Computed values

| Compound | Symmetry | Case | Method | Result |
|---|---|---|---|---|
| VCr2Pd | Ama2 | - | PBEsol+DMFT | largest local d moment surviving at long times in the paramagnet 0.820 Bohr magnetons; maximum short-time (τ = 0) d-shell moment 2.237 Bohr magnetons; quasiparticle mass enhancement 1.673 |
| P4/mmm FeNi(100) on P-3m1 La2O3(0001) | - | - | r2SCAN+rVV10 | shortest interatomic distance across the interface 1.95 Å; interface dipole 1.67 eV |
| Tl₃Y₂CrS₆ | C2/m | - | r2SCAN | net magnetic moment μ 0.00 μB/atom |
| IrGeAs | P21/c | 193Ir Mössbauer spectrum | r2SCAN | δ(Ir) relative to metallic Ir -0.39 mm/s |